Simulation summary

At the r2SCAN+D3(BJ) level, In4S2Se3Te (space group Pm, monoclinic) (under an applied pressure of 4.5 GPa) shows a d_max from Se to its first coordination shell of 2.653 Å and a relative volume change of -10.68 %. At the HSE06 level, Cd2PbSe4Zn (space group Cm, monoclinic) (under biaxial strain of +0.8% in the (010) plane) shows a d_max from Se to its first coordination shell of 2.859 Å and a strain along the (010) plane normal of -0.772 %.